{"compound": "WMoRh", "space_group": "I4mm, no. 107", "method": "r2SCAN meta-GGA", "incompressibility [GPa]": 296}